Computed values

FrCu(SO4)2 (space group P-1) was studied in DFT-r2SCAN, where its volume of the conventional unit cell equals 186.4 Å³ and its number of atoms in the cell equals 12.
Within r2SCAN+rVV10, RaIBr (space group P-62m) is found to have a volume of the conventional unit cell (9 atoms) of 352.5 Å³.
Within AM05, LiIn3 (space group I4/mmm) is found to have a volume of the conventional unit cell (Z = 2) of 181.3 Å³ and a volume per atom of 22.66 Å³.
Al3BN2P2 (space group P3m1) was studied in LAK, where its volume of the conventional unit cell equals 106.0 Å³ and its number of formula units Z equals 1.
Cs2TlGaBr3F3 (space group R3m) was studied in PET-MAD-S 1.6 (machine-learned potential), where its volume of the conventional unit cell (hexagonal axes, 30 atoms) equals 842.3 Å³.
La2Pd9Zn2Al6 (space group R-3m) was studied in DFT-PBE, where its volume of the conventional unit cell (hexagonal axes, Z = 3) equals 982.7 Å³.
Sr2Mg2SiGe (space group P2_1/m) was studied in PET-OMAD-S (machine-learned potential), where its volume of the conventional unit cell (12 atoms) equals 303.4 Å³.
Ga2In2BN5 (space group Imm2) was studied in AM05, where its volume of the conventional unit cell equals 230.8 Å³ and its number of atoms in the cell equals 20.